{"compound": "ZnGa2SiAs4", "space_group": "I-42m", "method": "HSE06+SOC", "undoped Seebeck coefficient (900 K) [μV/K]": -395}
{"compound": "hexagonal CaIn2", "space_group": "P6_3/mmc", "method": "r²SCAN+SOC", "remark": "The undoped crystal's own electrons and holes change the coefficient by 10 μV/K or more up to 10²⁰ per cm³ at 300 K, up to 10²¹ at 600 K and up to 10²¹ at 900 K, and the second set's often at heavier doping and lower temperature too. Those values, of which some even have their sign reversed, hang on the overlap, and on giving electrons and holes the same relaxation time. r2SCAN can close a real gap. HSE06 gives these bands no gap", "undoped Seebeck coefficient (a, 300 K) [μV/K]": -18, "undoped Seebeck coefficient (a, 600 K) [μV/K]": -36, "undoped Seebeck coefficient (a, 900 K) [μV/K]": -49, "undoped Seebeck coefficient (c, 300 K) [μV/K]": 7, "undoped Seebeck coefficient (c, 600 K) [μV/K]": 10, "undoped Seebeck coefficient (c, 900 K) [μV/K]": 12}
{"compound": "CdAs2", "space_group": "I4122", "method": "r²SCAN+SOC", "remark": "The undoped crystal's own electrons and holes change the coefficient by 10 μV/K or more up to 10¹⁸ per cm³ at 600 K and up to 10¹⁹ at 900 K, and the second set's often at heavier doping and lower temperature too. Those values, of which some even have their sign reversed, hang on the gap, and on giving electrons and holes the same relaxation time. r2SCAN usually makes a gap too narrow. HSE06 gives these bands a gap of 0.93 eV", "undoped Seebeck coefficient (300 K) [μV/K]": -453, "undoped Seebeck coefficient (600 K) [μV/K]": -297, "undoped Seebeck coefficient (900 K) [μV/K]": -226}
{"compound": "wurtzite-stannite Ag2HgS4Sn", "method": "r²SCAN+SOC", "remark": "The undoped crystal's own electrons and holes change the coefficient by 10 μV/K or more up to 10¹⁹ per cm³ at 600 K and up to 10¹⁹ at 900 K, and the second set's often at heavier doping and lower temperature too. Those values, of which some even have their sign reversed, hang on the gap, and on giving electrons and holes the same relaxation time. r2SCAN usually makes a gap too narrow. HSE06 gives these bands a gap of 1.04 eV", "undoped Seebeck coefficient (a, 300 K) [μV/K]": -303, "undoped Seebeck coefficient (a, 600 K) [μV/K]": -184, "undoped Seebeck coefficient (a, 900 K) [μV/K]": -133, "undoped Seebeck coefficient (b, 300 K) [μV/K]": -593, "undoped Seebeck coefficient (b, 600 K) [μV/K]": -313, "undoped Seebeck coefficient (b, 900 K) [μV/K]": -224}
{"compound": "orthorhombic AuTe2Y", "space_group": "Amm2", "method": "r²SCAN+SOC", "remark": "The undoped crystal's own electrons and holes change the coefficient by 10 μV/K or more up to 10²¹ per cm³ at 300 K, up to 10²¹ at 600 K and up to 10²¹ at 900 K, and the second set's often at heavier doping and lower temperature too. Those values, of which some even have their sign reversed, hang on the overlap, and on giving electrons and holes the same relaxation time. r2SCAN can close a real gap. HSE06 gives these bands no gap", "undoped Seebeck coefficient (c, 300 K) [μV/K]": 2, "undoped Seebeck coefficient (c, 600 K) [μV/K]": 9, "undoped Seebeck coefficient (c, 900 K) [μV/K]": 43}
{"compound": "monoclinic Ba2Mg2P3", "space_group": "C2/m", "method": "HSE06+SOC", "undoped Seebeck coefficient (best conducting, 600 K) [μV/K]": -218, "undoped Seebeck coefficient (best conducting, 900 K) [μV/K]": -180, "undoped Seebeck coefficient (second, 600 K) [μV/K]": 115, "undoped Seebeck coefficient (third, 600 K) [μV/K]": -628, "undoped Seebeck coefficient (third, 900 K) [μV/K]": -460}
{"compound": "tetragonal Al2SeSi", "space_group": "I-42d", "method": "HSE06+SOC", "undoped Seebeck coefficient (a, 900 K) [μV/K]": -302, "undoped Seebeck coefficient (c, 900 K) [μV/K]": -259}
{"compound": "orthorhombic CdCu2S2SnTe2", "space_group": "Fmm2", "method": "r²SCAN+SOC", "remark": "The undoped crystal's own electrons and holes change the coefficient by 10 μV/K or more up to 10¹⁹ per cm³ at 300 K, up to 10²⁰ at 600 K and up to 10²⁰ at 900 K, and the second set's often at heavier doping and lower temperature too. Those values, of which some even have their sign reversed, hang on the gap, and on giving electrons and holes the same relaxation time. r2SCAN usually makes a gap too narrow. HSE06 gives these bands a gap of 0.53 eV", "undoped Seebeck coefficient (a, 300 K) [μV/K]": 19, "undoped Seebeck coefficient (a, 600 K) [μV/K]": 47, "undoped Seebeck coefficient (a, 900 K) [μV/K]": 57, "undoped Seebeck coefficient (b, 300 K) [μV/K]": -217, "undoped Seebeck coefficient (b, 600 K) [μV/K]": -188, "undoped Seebeck coefficient (b, 900 K) [μV/K]": -162}
{"compound": "t-tellurium", "method": "r²SCAN+SOC", "remark": "The undoped crystal's own electrons and holes change the coefficient by 10 μV/K or more up to 10¹⁸ per cm³ at 300 K, up to 10¹⁹ at 600 K and up to 10²⁰ at 900 K, and the second set's often at heavier doping and lower temperature too. Those values hang on the gap, and on giving electrons and holes the same relaxation time. r2SCAN usually makes a gap too narrow. HSE06 gives these bands a gap of 0.37 eV", "undoped Seebeck coefficient (a, 300 K) [μV/K]": -71, "undoped Seebeck coefficient (a, 600 K) [μV/K]": -33, "undoped Seebeck coefficient (a, 900 K) [μV/K]": 1, "undoped Seebeck coefficient (c, 300 K) [μV/K]": -131, "undoped Seebeck coefficient (c, 600 K) [μV/K]": 36, "undoped Seebeck coefficient (c, 900 K) [μV/K]": 121}
{"compound": "hexagonal Rh2Th", "space_group": "P6_3/mmc", "method": "HSE06+SOC", "undoped Seebeck coefficient (300 K) [μV/K]": 1, "undoped Seebeck coefficient (600 K) [μV/K]": 9, "undoped Seebeck coefficient (900 K) [μV/K]": 12}
{"compound": "tetragonal InPPt5", "space_group": "P4/mmm", "method": "HSE06+SOC", "undoped Seebeck coefficient (300 K) [μV/K]": -1, "undoped Seebeck coefficient (600 K) [μV/K]": -2, "undoped Seebeck coefficient (900 K) [μV/K]": -3}
{"compound": "tetragonal indium monoselenide", "space_group": "I4/mmm", "method": "r²SCAN+SOC", "remark": "The undoped crystal's own electrons and holes change the coefficient by 10 μV/K or more up to 10²⁰ per cm³ at 300 K, up to 10²⁰ at 600 K and up to 10²⁰ at 900 K, and the second set's often at heavier doping and lower temperature too. Those values, of which some even have their sign reversed, hang on the overlap, and on giving electrons and holes the same relaxation time. r2SCAN can close a real gap. HSE06 gives these bands a gap of 0.13 eV", "undoped Seebeck coefficient (a, 300 K) [μV/K]": 87, "undoped Seebeck coefficient (a, 600 K) [μV/K]": 96, "undoped Seebeck coefficient (a, 900 K) [μV/K]": 88, "undoped Seebeck coefficient (c, 300 K) [μV/K]": -107, "undoped Seebeck coefficient (c, 600 K) [μV/K]": -132, "undoped Seebeck coefficient (c, 900 K) [μV/K]": -136}
{"compound": "Bi4GeSe7", "space_group": "P-3m1", "method": "HSE06+SOC", "undoped Seebeck coefficient (a, 300 K) [μV/K]": -125}
{"compound": "orthorhombic OsSiZr", "space_group": "Pnma", "method": "r²SCAN+SOC", "remark": "The undoped crystal's own electrons and holes change the coefficient by 10 μV/K or more up to 10²⁰ per cm³ at 300 K, up to 10²¹ at 600 K and up to 10²¹ at 900 K, and the second set's often at heavier doping and lower temperature too. Those values, of which some even have their sign reversed, hang on the overlap, and on giving electrons and holes the same relaxation time. HSE06 gives these bands a gap of 0.02 eV", "undoped Seebeck coefficient (300 K) [μV/K]": 1, "undoped Seebeck coefficient (600 K) [μV/K]": -10, "undoped Seebeck coefficient (900 K) [μV/K]": -26}
{"compound": "monoclinic AsSc3Te3", "space_group": "P2_1/m", "method": "r²SCAN+SOC", "remark": "The undoped crystal's own electrons and holes change the coefficient by 10 μV/K or more up to 10²⁰ per cm³ at 300 K, up to 10²¹ at 600 K and up to 10²¹ at 900 K, and the second set's often at heavier doping and lower temperature too. Those values, of which some even have their sign reversed, hang on the overlap, and on giving electrons and holes the same relaxation time. r2SCAN can close a real gap", "undoped Seebeck coefficient (third, 300 K) [μV/K]": -8, "undoped Seebeck coefficient (third, 600 K) [μV/K]": -22, "undoped Seebeck coefficient (third, 900 K) [μV/K]": -40}
{"compound": "tetragonal MoO6Rh2", "space_group": "P4_2/mnm", "method": "r²SCAN+SOC", "remark": "The undoped crystal's own electrons and holes change the coefficient by 10 μV/K or more up to 10²¹ per cm³ at 300 K, up to 10²¹ at 600 K and up to 10²¹ at 900 K, and the second set's often at heavier doping and lower temperature too. Those values, of which some even have their sign reversed, hang on the overlap, and on giving electrons and holes the same relaxation time. r2SCAN can close a real gap. HSE06 gives these bands a gap of 0.63 eV", "undoped Seebeck coefficient (a, 300 K) [μV/K]": 10, "undoped Seebeck coefficient (a, 600 K) [μV/K]": -44, "undoped Seebeck coefficient (a, 900 K) [μV/K]": -70, "undoped Seebeck coefficient (c, 300 K) [μV/K]": 58, "undoped Seebeck coefficient (c, 600 K) [μV/K]": 72, "undoped Seebeck coefficient (c, 900 K) [μV/K]": 73}
{"compound": "orthorhombic Ge3NaP3", "space_group": "Pmc2_1", "method": "r²SCAN+SOC", "undoped Seebeck coefficient (900 K) [μV/K]": -358}
{"compound": "orthorhombic B2NiTa", "space_group": "Pnma", "method": "r²SCAN+SOC", "remark": "The undoped crystal's own electrons and holes change the coefficient by 10 μV/K or more up to 10²¹ per cm³ at 300 K, up to 10²¹ at 600 K and up to 10²¹ at 900 K, and the second set's often at heavier doping and lower temperature too. Those values hang on the overlap, and on giving electrons and holes the same relaxation time. r2SCAN can close a real gap. HSE06 gives these bands no gap", "undoped Seebeck coefficient (c, 300 K) [μV/K]": 10, "undoped Seebeck coefficient (c, 600 K) [μV/K]": 12, "undoped Seebeck coefficient (c, 900 K) [μV/K]": 10}
{"compound": "rhombohedral Ag3Te3Y", "space_group": "R-3", "method": "r²SCAN+SOC", "undoped Seebeck coefficient (a, 600 K) [μV/K]": 601, "undoped Seebeck coefficient (a, 900 K) [μV/K]": 406, "undoped Seebeck coefficient (c, 900 K) [μV/K]": 137}
{"compound": "monoclinic CdCu2S3SiTe", "space_group": "Cm", "method": "HSE06+SOC", "undoped Seebeck coefficient (best conducting, 900 K) [μV/K]": -334, "undoped Seebeck coefficient (second, 900 K) [μV/K]": -716, "undoped Seebeck coefficient (third, 900 K) [μV/K]": -758}
{"compound": "RbSc5Te8", "space_group": "C2/m", "method": "r²SCAN+SOC", "remark": "The undoped crystal's own electrons and holes change the coefficient by 10 μV/K or more up to 10¹⁹ per cm³ at 600 K and up to 10¹⁹ at 900 K, and the second set's often at heavier doping and lower temperature too. Those values hang on the gap, and on giving electrons and holes the same relaxation time. r2SCAN usually makes a gap too narrow. HSE06 gives these bands a gap of 0.71 eV", "undoped Seebeck coefficient (third, 300 K) [μV/K]": 132, "undoped Seebeck coefficient (third, 600 K) [μV/K]": 131, "undoped Seebeck coefficient (third, 900 K) [μV/K]": 156}
{"compound": "tetragonal AlHf2Ni2Sb", "space_group": "I-42d", "method": "r²SCAN+SOC", "remark": "The undoped crystal's own electrons and holes change the coefficient by 10 μV/K or more up to 10¹⁹ per cm³ at 600 K and up to 10²⁰ at 900 K, and the second set's often at heavier doping and lower temperature too. Those values, of which some even have their sign reversed, hang on the gap, and on giving electrons and holes the same relaxation time. HSE06 gives these bands a gap of 0.59 eV", "undoped Seebeck coefficient (a, 300 K) [μV/K]": -463, "undoped Seebeck coefficient (a, 600 K) [μV/K]": -290, "undoped Seebeck coefficient (a, 900 K) [μV/K]": -250, "undoped Seebeck coefficient (c, 300 K) [μV/K]": -329, "undoped Seebeck coefficient (c, 600 K) [μV/K]": -348, "undoped Seebeck coefficient (c, 900 K) [μV/K]": -294}
{"compound": "monoclinic C2CoLa", "space_group": "Cc", "method": "HSE06+SOC", "undoped Seebeck coefficient (300 K) [μV/K]": -103, "undoped Seebeck coefficient (600 K) [μV/K]": -56, "undoped Seebeck coefficient (900 K) [μV/K]": -43}
{"compound": "orthorhombic AgBi2InS5", "space_group": "Cmc2_1", "method": "r²SCAN+SOC", "remark": "The undoped crystal's own electrons and holes change the coefficient by 10 μV/K or more up to 10¹⁸ per cm³ at 900 K, and the second set's often at heavier doping and lower temperature too. Those values hang on the gap, and on giving electrons and holes the same relaxation time. r2SCAN usually makes a gap too narrow. HSE06 gives these bands a gap of 1.51 eV", "undoped Seebeck coefficient (600 K) [μV/K]": -214, "undoped Seebeck coefficient (900 K) [μV/K]": -107}